formula, space group, method, result
InBr3, C2/m, SCAN, cell volume V 517.8 Å³; number of formula units Z 4
HfMoN2, "P-6m2, hexagonal", PET-OMAD-S (machine-learned potential), cell volume V 49.39 Å³; number of formula units Z 1
Pt3Ni7, "Amm2, orthorhombic", r2SCAN, volume of the unit cell 242.9 Å³; number of formula units Z 2
NiAuSn2Bi4, "P21/m, monoclinic", r2SCAN+rVV10, cell volume 2206 Å³; number of formula units Z 10
Zr8OsRu, P-1, PET-OMat-S (machine-learned potential), cell volume V 208.3 Å³; number of formula units Z 1; volume per atom 20.83 Å³
NbWCu2Al4, "C2, monoclinic", r2SCAN, unit cell volume (48 atoms) 699.4 Å³
LaBi3V4O16, C222, r2SCAN, unit cell volume (Z = 2) 697.9 Å³; volume per atom 14.54 Å³
K2SrSiO4, "I-42m, tetragonal", PBEsol, volume of the conventional unit cell 263.8 Å³; number of atoms in the cell 16
C6H18Si2Te, "C2/c, monoclinic", rVV10, volume of the unit cell 1150 Å³; number of formula units Z 4; volume per atom 10.65 Å³
Ti2TaCu, P4/mmm, PET-OMat-S (machine-learned potential), volume of the conventional unit cell 64.39 Å³; number of formula units Z 1
Pd2AuNiSn4, P-3m1, r2SCAN, volume of the unit cell (8 atoms) 159.4 Å³
Ac2Cu2O5, "C2/m, monoclinic", PBEsol, unit cell volume 268.9 Å³; number of atoms in the cell 18
OsAsP, "P212121, orthorhombic", r2SCAN, cell volume 190.6 Å³; number of formula units Z 4
TaNbCo2Ge2, "P-4m2, tetragonal", PBEsol, unit cell volume 89.87 Å³; number of atoms in the cell 6; volume per atom 14.98 Å³
DyFeCo4, "P-6m2, hexagonal", PET-OMat-S (machine-learned potential), volume of the conventional unit cell 83.17 Å³; number of atoms in the cell 6; volume per atom 13.86 Å³
GeC5Si2, "Cm, monoclinic", GFN1-xTB (tight binding), unit-cell volume 158.3 Å³; number of atoms in the cell 16
Heusler Co2MnGa, -, PBE, volume of the conventional unit cell (Z = 4) 186.4 Å³
HfSnSi2O8, "I-4m2, tetragonal", LDA, conventional cell volume (Z = 2) 251.9 Å³
Co6ZrSiGe5, "P6mm, hexagonal", MACE-MPA-0 (machine-learned potential), volume of the conventional unit cell (13 atoms) 170.8 Å³
CeLi2Zn3, P6/mmm, r2SCAN, conventional cell volume (6 atoms) 104.4 Å³
ZnGa2SnN4, "Pmm2, orthorhombic", LDA+U, volume of the unit cell (Z = 1) 96.01 Å³
NaAgB2Te4, "I422, tetragonal", PBEsol, unit cell volume (16 atoms) 358.3 Å³
zinc-blende AlP, F-43m, r2SCAN, unit cell volume (8 atoms) 164.4 Å³
MnP-type NiSi, Pnma, MACE-MPA-0 (machine-learned potential), unit cell volume 96.62 Å³; number of atoms in the cell 8